Computed values

MgCuTlSe₂ (I4̄m2, tetragonal) / DFT (r2SCAN) / total magnetic moment 0.00 μB per formula unit
PdMn₄ (I4/m, tetragonal) / DFT (r2SCAN) / total magnetic moment 0.00 μB per formula unit